Fe7Sb10O18Br8 (P-1) | r²SCAN+U+rVV10 | conventional cell volume (Z = 1) 809.3 Å³ | volume per atom 18.82 Å³
In2Ga2SbAs3 (P3m1) | PBEsol | unit-cell volume 215.0 Å³ | number of formula units Z 1